Computed values

- rhombohedral Sr2N (#166): r2SCAN with the coupling to phonons Sommerfeld coefficient γ in r2SCAN, with any correction for spin-orbit coupling 2.20 mJ/(mol K²)
- orthorhombic Zr2Ga3 (#43): r2SCAN with the coupling to phonons Sommerfeld coefficient γ in r2SCAN, with any correction for spin-orbit coupling 7.09 mJ/(mol K²)
- tetragonal SrNi2Si2N (#139): r2SCAN with the coupling to phonons Sommerfeld coefficient γ in r2SCAN, with any correction for spin-orbit coupling 5.81 mJ/(mol K²)
- tetragonal Mo3B2 (#127): r2SCAN with the coupling to phonons Sommerfeld coefficient γ in r2SCAN, with any correction for spin-orbit coupling 8.96 mJ/(mol K²)
- cubic ZrRu3B (#221): r2SCAN with the coupling to phonons Sommerfeld coefficient γ in r2SCAN, with any correction for spin-orbit coupling 6.07 mJ/(mol K²)
- tetragonal TiZn2In (#123): r2SCAN with the coupling to phonons Sommerfeld coefficient γ in r2SCAN, with any correction for spin-orbit coupling 4.89 mJ/(mol K²)
- cubic Ra3BiO (#221): Eliashberg theory (on r2SCAN's linear response, with PBEsol's spin-orbit correction) Sommerfeld coefficient γ in r2SCAN, with any correction for spin-orbit coupling 9.03 mJ/(mol K²), superconducting temperature by anisotropic Eliashberg theory in r2SCAN, with any correction for spin-orbit coupling 0.2 K, electron-phonon coupling λ 0.42, superconducting temperature by isotropic Eliashberg theory 0.2 K, London penetration depth without defects in r2SCAN, with any correction for spin-orbit coupling 67 nm, coherence length without defects in r2SCAN, with any correction for spin-orbit coupling 2804 nm
- Ti4SiAs3 (P-6m2), spin-orbit: if heavy: r2SCAN with the coupling to phonons Sommerfeld coefficient γ in r2SCAN, with any correction for spin-orbit coupling 14.04 mJ/(mol K²)
- tetragonal CaPd4Ge2 (#136): r2SCAN with the coupling to phonons Sommerfeld coefficient γ in r2SCAN, with any correction for spin-orbit coupling 13.30 mJ/(mol K²)
- hexagonal Zr2GeN (#194): r2SCAN with the coupling to phonons Sommerfeld coefficient γ in r2SCAN, with any correction for spin-orbit coupling 5.93 mJ/(mol K²)